Computed values

| Formula | Method | Remark | Harmonic heat capacity (500 K) [J/(g K)] | Harmonic heat capacity (600 K) [J/(g K)] |
|---|---|---|---|---|
| amorphous 67.4TiO2·25.7SiO2·7La2O3 | r²SCAN+rVV10 | a learned potential made the glass | 0.732 | 0.764 |